{"formula": "Cs₃Mo₂F₉", "sg": "R3m", "xc": "PBE", "total magnetic moment [μB/formula unit]": 0.00}
{"formula": "alpha-zinc orthovanadate", "xc": "HSE06", "total magnetic moment [μB/formula unit]": 0.00}